When holes in Ta3O6N [Cm] is calculated with HSE06 with spin–orbit coupling, the Seebeck coefficient at 900 K (doping 1e+18 per cm³) is 741 μV/K, the Seebeck coefficient at 900 K (doping 1e+19 per cm³) is 542 μV/K, the Seebeck coefficient at 900 K (doping 1e+20 per cm³) is 344 μV/K and the Seebeck coefficient at 900 K (doping 1e+21 per cm³) is 145 μV/K. We ran r2SCAN meta-GGA on BaMgIrSi (barium magnesium iridium silicide) [P4/nmm] and found that its quadrupole coupling size (Mg) is 2.55 MHz, its highest NQR line (Mg) is 0.764 MHz, its field gradient Vzz (Si) is -0.59 ×10²¹ V/m² and its field gradient's asymmetry (Si) is 0.00.